First-principles data

LaMoO4 (I41/a, tetragonal) | r²SCAN+U | Weiss temperature 10 K
Mn4SiO4(TeO3)Cl2 (P21/m) | r²SCAN+U+rVV10 | Weiss temperature -127 K